Calculated properties

GaAl2B2N5 (Imm2, no. 44)
functional: r2SCAN+SOC
remark: doubtful
hole conductivity effective mass (directional harmonic mean): 0.683 mₑ

Na3LiTi4Ir4Sn4 (P-43m, no. 215)
functional: SCAN+rVV10
hole conductivity effective mass (directional harmonic mean): 0.694 mₑ
median optical transition energy: 3.143 eV

SrMgNBr (R-3m, no. 166)
functional: r2SCAN+D3(BJ)
hole conductivity effective mass (directional harmonic mean): 0.989 mₑ

Ge3SeTe2 (P3m1, no. 156)
functional: LDA
remark: doubtful
hole conductivity effective mass (directional harmonic mean): 0.155 mₑ

BaPtTeS6 (P-31c, no. 163)
functional: PBEsol
hole conductivity effective mass (directional harmonic mean): 1.670 mₑ
ΔE relative to the P312 configuration: 0.304 meV/atom

brannerite-type ZnV2O6 (C2/m)
functional: LDA
hole conductivity effective mass (directional harmonic mean): 1.152 mₑ

strontium aluminum bismuth oxide (Sr2AlBiO6) (I4/m, no. 87)
functional: PBEsol
remark: doubtful
hole conductivity effective mass (directional harmonic mean): 1.653 mₑ

Ca2Mg4Se3S3 (P2/m), 1 + 1 superlattice
functional: SCAN
hole conductivity effective mass (directional harmonic mean): 0.484 mₑ

Cs2NaAsBr5Cl (I4mm, no. 107)
functional: r2SCAN-L
remark: doubtful
hole conductivity effective mass (directional harmonic mean): 1.989 mₑ

Na2RhO2F (P-3m1)
functional: PBEsol
remark: doubtful
hole conductivity effective mass (directional harmonic mean): 8.554 mₑ

BaSr3O8 (Pmm2)
functional: PBEsol
hole conductivity effective mass (directional harmonic mean): 2.176 mₑ
median optical transition energy: 9.347 eV

manganese nickel palladium oxide (MnNiPdO6) (P312, no. 149)
functional: optB86b-vdW+U
hole conductivity effective mass (directional harmonic mean): 1.268 mₑ
highest spin magnetic moment among all atomic sites: 3.195 μB